With SevenNet-0 (machine-learned potential), we obtain for InPdPtZr (F-43m, cubic) an enthalpy of formation of -0.77 eV/atom.

With r2SCAN+rVV10, we obtain for LiH2I (Cmcm, orthorhombic) an average electron effective mass of 0.58 m₀.

Calculations on AuLaOSe (Cmme, orthorhombic) with DFT (r2SCAN) yield a lanthanum phonon band centre of 128 cm⁻¹, a gold phonon band centre of 77 cm⁻¹, an oxygen phonon band centre of 352 cm⁻¹ and a selenium phonon band centre of 142 cm⁻¹.

Calculations on AlFeSm3S7 (P63, hexagonal) with DFT (r2SCAN) yield a spacing between the uppermost valence band and the next one of like spin of 0.80 eV.

With DFT (r2SCAN), we obtain for Ni5SbAs (P4/mmm) a (ρλ)_max (worst transport axis) of 11.9 ×10⁻¹⁶ Ω m² and a transport spin polarization of 23 %.

With DFT (r2SCAN), we obtain for NiIrCuGe (F-43m) a computed electronic band gap of 0.00 eV.

Calculations on Ru5Ta2Si (Pbam, orthorhombic) with DFT (r2SCAN) yield a mean atomic volume of 14.3 A^3/atom.

With DFT (r2SCAN), we obtain for GaAgCu6 (P-6m2, hexagonal) a mean atomic volume of 12.6 A^3/atom.

Calculations on the (001) surface of Ir2SrAs2 (I4/mmm, tetragonal) (half a layer of Sr termination above As) with DFT (r2SCAN) yield an isotropic surface stress f (tensile positive) of 0.6 N/m.

With PET-OMAD-S (machine-learned potential), we obtain for VTi4HfN6 (P4/mmm, tetragonal) a wavenumber of the lowest-lying optical phonon at the Brillouin zone centre (negative if imaginary) of 91.05 cm⁻¹.

Calculations on SbSBr (Pnma, orthorhombic) with r2SCAN0 yield a computed minimum vertical gap between the valence and conduction bands of 3.44 eV. Experiment gives it an optical gap of 2.22 eV (optical absorption).

With vdW-DF, we obtain for Pb2Ir3Co3Ca4 (R-3m, rhombohedral) (+2% biaxial strain parallel to (0001)) a density of states N(E) averaged over approximately EF ± 0.4 eV of 0.995 states/eV per atom, a spin polarization near the Fermi level of -39.68 % and a highest spin magnetic moment among all atomic sites of 1.383 Bohr magnetons.

Calculations on CrMoTa2 (Fm-3m, cubic) with DFT (PBEsol) (remark: without LO-TO splitting) yield a maximum zone-center phonon frequency (no LO-TO splitting) of 249 cm⁻¹.

Calculations on K3As (P63/mmc, hexagonal) with r2SCAN + spin-orbit coupling (remark: The undoped crystal's own electrons and holes change the coefficient by 10 μV/K or more up to 10¹⁹ per cm³ at 600 K and up to 10²⁰ at 900 K, and the second set's often at heavier doping and lower temperature too. Those values, of which some even have their sign reversed, hang on the gap, and on giving electrons and holes the same relaxation time. r2SCAN usually makes a gap too narrow. HSE06 gives these bands a gap of 0.71 eV; The holes are so heavy that they may hop rather than move in bands, which the calculation assumes) yield an intrinsic Seebeck coefficient at 600 K of -350 μV/K and an intrinsic Seebeck coefficient at 900 K of -234 μV/K.

Calculations on GaRh5Ti2 (Pbam, orthorhombic) with DFT (r2SCAN) yield a mean Ti Bader volume of 8.9 Å³, a mean Rh Bader volume of 16.4 Å³ and a mean Ga Bader volume of 11.6 Å³.

With r2SCAN+rVV10, we obtain for a neutral tellurium monovacancy in HgAg2GeTeS3 (Cm, monoclinic) a change in net magnetic moment per vacancy of 0.00 Bohr magnetons.

With r2SCAN+rVV10, we obtain for La5Sn2NTe (P4/mmm) a G of 26.3 GPa, a Young's modulus E of 69.1 GPa, a Poisson's coefficient ν of 0.31, a crystal density of 6.33 g/cm3, an incompressibility K of 61.8 GPa and a universal anisotropy of 0.74.

Calculations on CuRh4Mg5 (P4/mmm, tetragonal) with DFT (r2SCAN) yield a free-carrier plasma frequency of 5.64 eV, an rms band velocity at the Fermi level of 6.80 ×10⁵ m/s, a ρ·λ of 11.0 ×10⁻¹⁶ Ω m², a smallest intraband plasma frequency of 5.50 eV, an ωp,max of 5.71 eV and an electrical resistivity times electron mean free path (ρ·λ) for transport along the best axis of 10.1 ×10⁻¹⁶ Ω m².

Calculations on AlZnTa (Amm2, orthorhombic) with DFT (r2SCAN) yield an elastic stiffness C44 of 122 GPa, an elastic stiffness C55 of 117 GPa and an elastic stiffness C66 of 119 GPa.

Calculations on RuFe4Nb (F-43m, cubic) with DFT (r2SCAN) yield an ε′(633 nm) of 6.5 and an imaginary part of the dielectric constant at a wavelength of 633 nm of 33.

Calculations on MnSbF2 (R-3m, rhombohedral) with r2SCAN+U+rVV10 yield an interband ε2 at 3 eV of 1.5 and an interband ε2 at 5 eV of 1.6.

With r2SCAN+rVV10 with HSE06 band edges, we obtain for As on Se's site in In2Se3 (Cc) (site 4a at 0.18 0.08 0.39) a (0/-1) charge transition level above the VBM of 0.36 eV and a (0/-1) charge transition level below the CBM of 1.12 eV.

With r2SCAN+rVV10, we obtain for Ca2Sb2S5 (P21/c, monoclinic) a shortest Sb–S bond length of 2.44 angstrom and a shortest Ca–S bond length of 2.78 angstrom.

Calculations on amorphous Co70Si13B12P5 with DFT (r2SCAN) (remark: a learned potential made the glass) yield a harmonic vibrational heat capacity per unit mass at 500 K of 0.495 J g⁻¹ K⁻¹ and a harmonic vibrational heat capacity per unit mass at 600 K of 0.503 J g⁻¹ K⁻¹.